DFT results

With r2SCAN meta-GGA, we obtain for Ti2NiPd (space group Pm) a stiffness coefficient c46 of -13.0 GPa. Calculations on Sc14ZrTi (space group Amm2) with r2SCAN meta-GGA yield a stiffness coefficient c44 of 34.3 GPa, a stiffness coefficient c55 of 37.6 GPa and a stiffness coefficient c66 of 37.3 GPa. Calculations on SrMgGaGe2 (space group I-4m2) with r2SCAN meta-GGA yield a stiffness coefficient c11 of 97.9 GPa, a stiffness coefficient c12 of 27.4 GPa, a stiffness coefficient c13 of 37.7 GPa, a stiffness coefficient c33 of 76.5 GPa, a stiffness coefficient c44 of 16.4 GPa and a stiffness coefficient c66 of 29.3 GPa. With r2SCAN meta-GGA, we obtain for NbCuGeSi (space group P4/nmm) a stiffness coefficient c11 of 285 GPa, a stiffness coefficient c12 of 111 GPa, a stiffness coefficient c13 of 102 GPa, a stiffness coefficient c33 of 253 GPa, a stiffness coefficient c44 of 106 GPa and a stiffness coefficient c66 of 123 GPa.